Simulation summary

| compound | space group | system | functional | remark | theoretical bandgap energy [eV] | measured |
|---|---|---|---|---|---|---|
| Sr3Pd2O5 | Immm | - | r²SCAN | - | 0.0 | - |
| CsRbMnBr4 | P2_1/m | - | HSE06 | - | 4.7 | - |
| Mn3S2Te | P6_3mc | - | PBEsol+DMFT | - | 1.9 | - |
| CrNp8S17 | C2/m | - | r²SCAN | - | 0.0 | - |
| K2Li2SeTe | P4mm | +2.4% uniaxial strain along [110], other dimensions held | HISS | - | 3.5 | - |
| Ti2Ru3As2 | R3m | - | HSE06 | - | 0.9 | - |
| YAgPb | P-62m | - | HSE06 | - | 0.0 | - |
| CaYMgTaO6 | Pc | - | r²SCAN | - | 4.9 | - |
| Rb2ZrSe3 | Cmcm | - | HSE06 | - | 2.1 | - |
| Gd2YMg3AuGa2 | Amm2 | - | r²SCAN | - | 0.0 | - |
| Tl2NdBiS4 | P2/m | - | r²SCAN+rVV10 | 4f levels left out | 1.0 | - |
| Lu2MnTiO6 | P2_1/c | - | HSE06 | - | 3.1 | - |
| Ca2Al2Te5 | P-3m1 | - | HSE03 | - | 0.9 | - |
| Sc2S3 | R-3c | - | r²SCAN | - | 1.9 | Sc2S3 (Fddd): band gap 2.8 eV |
| Sr2PuZrN4 | P2/m | - | HSE06 | - | 0.6 | - |
| Rb2MgNp2S6 | C2/m | - | r²SCAN+rVV10 | - | 1.1 | - |